First-principles data

Compound  Symmetry  Theory  r2SCAN Eg w/o SOC [eV]
C12H12O3SeW  P-1  r²SCAN  2.21
Ba7SrTi8O24  I4mm  r²SCAN  2.24
C10H12IN5O3  P21  r²SCAN  3.52
Cu3Mg2SbO6  R-3c  r²SCAN  1.43
Bi3VO7  P-1  r²SCAN  2.94